With r2SCAN+rVV10, we obtain for LiBr (100) deposited on Tb2O2Te (101), fit 2 an interface separation energy of 0.837 J m-2, a d_min (film–substrate) of 1.86 Å and an interfacial dipole shift of 1.18 eV.

Calculations on Sc4W2In3C3 [C2/c, no. 15] with DFT (r2SCAN) yield a stiffness matrix element C11 of 252 GPa, a stiffness matrix element C12 of 64.5 GPa, a stiffness matrix element C13 of 70.4 GPa, a stiffness matrix element C22 of 246 GPa, a stiffness matrix element C23 of 71.7 GPa and a stiffness matrix element C33 of 224 GPa.